Computed values

Formula  Symmetry  Theory  Enthalpy of formation [eV per atom]
NH4Sn(HPO4)F  Pnma  r2SCAN+rVV10  -1.48
HfPd12Cu6  R-3  r2SCAN meta-GGA  -0.24
CuAl2Se3I  Cm  DFT-LDA  -0.75
HfRh4Zn2Al  P4/mmm  r2SCAN meta-GGA  -0.89
V4In2CN  P-3m1  DFT (PBEsol)  -0.58
C16H24CdN8O8  P-1  r2SCAN+rVV10  -0.43
Sr3ZnIrO6  C2/c  r2SCAN meta-GGA  -2.26
Na3WO4Cl  P4/nmm  HSE06+D3  -2.15
Cs2Na2ZrSe4  C222  SevenNet-0+D3(BJ) (machine-learned potential)  -1.24
AcBr2F  R3m  r2SCAN+rVV10  -3.13
Eu3MgSe2Te2  R3m  DFT (PBEsol)  -1.64
CaCeO2Te  I4mm  r2SCAN meta-GGA  -2.98
Sb4TeSe3I4  P3m1  r2SCAN+D3(BJ)  -0.42
RuCo2NiPtAl5  Amm2  r2SCAN+rVV10  -0.68
Cs3Na2SiP3  Cmce  LAK  -0.55
Sr6BiAs2I3  C2/m  r2SCAN+rVV10  -1.62